Formula & Space group & Functional & Remark & Result \\
\hline
In4NP2Bi & P3m1 & PBEsol & - & E$_{form}$ 0.11 eV/atom \\
AlRu$_5$W$_2$ & No. 38 & r2SCAN & - & V/N 14.1 Å3/atom \\
HfMgNa$_2$O$_4$ & No. 10 & r2SCAN & - & n-type DOS effective mass 2.1 m₀; electron effective density of states (Nc) at 300 K 7.5e+19 per cm³; energy separation between the two lowest conduction bands 0.65 eV; valence-band hole effective mass 2.5 m₀; m$_h$* (DOS) 5.1 m₀; effective density of states in the valence band at 300 K 2.9e+20 per cm³ \\
NbRhTe4 & Pmn21 & r2SCAN+rVV10 & - & average net Bader charge per Rh atom -0.29 e; average net Bader charge per Nb atom 1.30 e; average net Bader charge per Te atom -0.25 e \\
TaIr & Cmcm & BEEF-vdW & - & density of states within about 0.2 eV of the Fermi energy 0.625 states/eV per atom; mean carrier speed at the Fermi energy 3.950 10⁵ m/s \\
zirconium diselenide/palladium disulfide van der Waals heterostructure & - & r2SCAN+rVV10 with HSE06 band edges & this method failed a lab check: barrier for holes & hole barrier from the bottom layer into the top layer -0.264 eV \\
RbP$_3$O$_8$ & No. 147 & r2SCAN & - & n-type DOS effective mass 0.60 m₀; electron effective density of states (Nc) at 300 K 1.2e+19 per cm³; energy separation between the two lowest conduction bands 1.94 eV; valence-band hole effective mass 3.6 m₀; m$_h$* (DOS) 5.2 m₀; effective density of states in the valence band at 300 K 3e+20 per cm³ \\
Mn$_7$GeN$_2$ & No. 123 & r2SCAN & - & number of electrons in occupied 3d states per Mn atom 5.6; centroid of the occupied Mn 3d PDOS (E$_F$ = 0) -3.28 eV; number of electrons in occupied 4s states per Ge atom 1.6; centroid of the occupied Ge 4s PDOS (E$_F$ = 0) -9.24 eV; number of electrons in occupied 4p states per Ge atom 3.5; centroid of the occupied Ge 4p PDOS (E$_F$ = 0) -3.55 eV \\